According to HSE06, FeAs2O4 in P42/mbc, tetragonal has a sizes of the largest moments within atomic spheres (Fe) of 3.44 μB.

At the r²SCAN level, half-Heusler TiCoSb in F-43m (remark: signs depend on the cell's orientation) shows a Pockels coefficient (r41) of -1.31 pm/V.

At the HSE06 level, TlInO2(OH)2 in Pm, monoclinic shows a calculated band gap of 2.20 eV.

At the HSE06 + spin-orbit coupling level, p-type transport in BaCuP in P63/mmc, hexagonal shows a highest power factor over relaxation time (300 K) of 5.2 ×10¹⁰ W/(m K² s), a highest power factor over relaxation time (600 K) of 13 ×10¹⁰ W/(m K² s) and a highest power factor over relaxation time (900 K) of 24 ×10¹⁰ W/(m K² s).